r2SCAN run on Li₃Mn₃O₈ in R-3m finished: total magnetic moment = 8.00 μB/formula unit
r2SCAN run on calcite-type gallium orthoborate finished: net magnetic moment per formula unit = 0.00 μB
r2SCAN run on MnNi₂ in C2/m finished: total spin moment per formula unit = 4.87 μB
rev-vdW-DF2 run on LiP2VSe6 in C2 finished: net moment = 2.0 μB/formula unit
r²SCAN+U run on CoTiO3 in R-3 finished: magnetic moment = 0.00 μB per formula unit
r2SCAN run on Li₃Mn₄O₇ in R3 finished: magnetic moment = 7.0 μB per formula unit
r2SCAN run on lead hexafluorozirconate in C2/m finished: total spin moment = 0.00 μB per formula unit
r2SCAN run on As₃BaSr₅ in P-1 (remark: the magnetic order is undecided) finished: total spin moment = 1.39 μB per formula unit
PBEsol run on iron monoaluminide in Pm-3m (remark: other calculations of this phase find no net moment) finished: total spin moment per formula unit = 0.71 μB
r²SCAN+rVV10 run on Mo₁₀Nb₄P₇S₁₄ in P6₃ finished: total magnetic moment per formula unit = 0.00 μB
r2SCAN run on As₂KTi in P6₃/mmc finished: magnetic moment = 0.00 μB/formula unit
BLYP+SOC run on CoFe₂Pd₃ in P4/mmm finished: magnetic moment = 8.69 μB/formula unit